| formula | symmetry | theory | result |
|---|---|---|---|
| SnCdCs₂Cl₆ | #123 | DFT-PBEsol | volume of the unit cell 310.8 Å³; number of atoms in the cell 10; volume per atom 31.08 Å³ |
| V₂O₅ | #43 | DFT-PBEsol | volume of the unit cell 1172 Å³; number of atoms in the cell 56; volume per atom 20.93 Å³ |
| CuLaS₃ | #167 | AM05 | volume of the unit cell (hexagonal axes, Z = 6) 574.7 Å³ |
| InCoSc₃ | #194 | PET-OMat-S (machine-learned potential) | volume of the unit cell (10 atoms) 212.9 Å³ |
| Al₃GaAs₄ | #121 | r2SCAN+rVV10 | volume of the unit cell (16 atoms) 362.9 Å³ |
| Li₄Au | #166 | DFT-PBEsol | volume of the unit cell (hexagonal axes, Z = 3) 261.7 Å³ |
| Nb₅Si₃ | #140 | DFT-r2SCAN | volume of the unit cell (32 atoms) 515.5 Å³ |
| CoFe₇ | #139 | vdW-DF2 | volume of the unit cell (16 atoms) 195.3 Å³ |